First-principles data

compound	symmetry	theory	result
La-Nb-Sn compound LaNb6Sn6	Immm	r2SCAN meta-GGA	hull distance 0.0 meV atom⁻¹; cohesive energy 5.13 eV atom⁻¹; density of states at the Fermi level 0.31 per eV per atom; bare linear specific-heat coefficient γb 9.5 mJ/(mol K²); density ρ 8.28 g cm⁻³; DFT+SOC formation energy -0.356 eV atom⁻¹
Y-Co-Ag compound Y2Co2Ag	Cmmm	r2SCAN meta-GGA	hull distance 46 meV atom⁻¹; cohesive energy 4.28 eV atom⁻¹; density of states at the Fermi level 0.38 per eV per atom; bare linear specific-heat coefficient γb 4.45 mJ/(mol K²); density ρ 6.67 g cm⁻³
Ba5AuBi2O (barium gold bismuth oxide)	P4/mmm	r2SCAN+rVV10	hull distance 82 meV atom⁻¹; cohesive energy 3.97 eV atom⁻¹; density of states at the Fermi level 0.31 per eV per atom; bare linear specific-heat coefficient γb 6.57 mJ/(mol K²); density ρ 6.47 g cm⁻³; DFT+SOC formation energy -1.415 eV atom⁻¹
Mg2AgGe (magnesium silver germanide)	P4/mmm	r2SCAN meta-GGA	hull distance 149 meV atom⁻¹; cohesive energy 2.66 eV atom⁻¹; density of states at the Fermi level 0.28 per eV per atom; bare linear specific-heat coefficient γb 2.60 mJ/(mol K²); density ρ 5.15 g cm⁻³
Zr-Bi compound Zr13Bi3	Amm2	r2SCAN meta-GGA	hull distance 75 meV atom⁻¹; cohesive energy 5.22 eV atom⁻¹; density of states at the Fermi level 0.99 per eV per atom; bare linear specific-heat coefficient γb 37.3 mJ/(mol K²); density ρ 7.97 g cm⁻³; DFT+SOC formation energy -0.148 eV atom⁻¹
Mg-Hf-Au compound Mg3HfAu4	P4/mmm	r2SCAN meta-GGA	hull distance 24 meV atom⁻¹; cohesive energy 3.73 eV atom⁻¹; density of states at the Fermi level 0.38 per eV per atom; bare linear specific-heat coefficient γb 7.12 mJ/(mol K²); density ρ 12.01 g cm⁻³; DFT+SOC formation energy -0.592 eV atom⁻¹
Ca5Pd4Zn	P4/mmm	r2SCAN meta-GGA	hull distance 80 meV atom⁻¹; cohesive energy 3.41 eV atom⁻¹; density of states at the Fermi level 0.26 per eV per atom; bare linear specific-heat coefficient γb 6.2 mJ/(mol K²); density ρ 5.21 g cm⁻³
TlCoBr4	P-1	r2SCAN+U+rVV10	hull distance 144 meV atom⁻¹; density of states at the Fermi level 0.09 per eV per atom; bare linear specific-heat coefficient γb 1.32 mJ/(mol K²); density ρ 4.96 g cm⁻³; DFT+SOC formation energy -0.532 eV atom⁻¹
ZnMn2CrO6 (zinc manganese chromium oxide)	P1	r2SCAN+U	hull distance 57 meV atom⁻¹; density of states at the Fermi level 0.07 per eV per atom; bare linear specific-heat coefficient γb 1.6 mJ/(mol K²); density ρ 5.42 g cm⁻³
Zr2BSe	R-3m	r2SCAN meta-GGA	hull distance 44 meV atom⁻¹; cohesive energy 6.23 eV atom⁻¹; density of states at the Fermi level 0.32 per eV per atom; bare linear specific-heat coefficient γb 3.04 mJ/(mol K²); density ρ 6.41 g cm⁻³
Ca2Pt3Al4Si (calcium platinum aluminum silicide)	P-4m2	r2SCAN meta-GGA	hull distance 87 meV atom⁻¹; cohesive energy 4.94 eV atom⁻¹; density of states at the Fermi level 0.42 per eV per atom; bare linear specific-heat coefficient γb 9.9 mJ/(mol K²); density ρ 7.15 g cm⁻³; DFT+SOC formation energy -0.901 eV atom⁻¹
Mg-In-Sn compound Mg3In4Sn4	C2/m	r2SCAN meta-GGA	hull distance 79 meV atom⁻¹; cohesive energy 2.55 eV atom⁻¹; density of states at the Fermi level 0.38 per eV per atom; bare linear specific-heat coefficient γb 9.8 mJ/(mol K²); density ρ 5.98 g cm⁻³; DFT+SOC formation energy -0.028 eV atom⁻¹
Zr4MoAu3	P4/mmm	r2SCAN meta-GGA	hull distance 53 meV atom⁻¹; cohesive energy 5.26 eV atom⁻¹; density of states at the Fermi level 0.85 per eV per atom; bare linear specific-heat coefficient γb 16.00 mJ/(mol K²); density ρ 11.12 g cm⁻³; DFT+SOC formation energy -0.456 eV atom⁻¹
Co-Pd compound CoPd3	R-3m	r2SCAN meta-GGA	hull distance 30 meV atom⁻¹; cohesive energy 4.25 eV atom⁻¹; density of states at the Fermi level 0.84 per eV per atom; bare linear specific-heat coefficient γb 7.96 mJ/(mol K²); density ρ 11.17 g cm⁻³
Hf-Mn-Al compound HfMn6Al6	Imm2	r2SCAN meta-GGA	hull distance 66 meV atom⁻¹; cohesive energy 3.91 eV atom⁻¹; density of states at the Fermi level 0.37 per eV per atom; bare linear specific-heat coefficient γb 11.4 mJ/(mol K²); density ρ 5.79 g cm⁻³; DFT+SOC formation energy -0.275 eV atom⁻¹
La3Au4Zn2	C2/m	r2SCAN meta-GGA	hull distance 0.0 meV atom⁻¹; cohesive energy 3.96 eV atom⁻¹; density of states at the Fermi level 0.70 per eV per atom; bare linear specific-heat coefficient γb 14.76 mJ/(mol K²); density ρ 10.46 g cm⁻³; DFT+SOC formation energy -0.822 eV atom⁻¹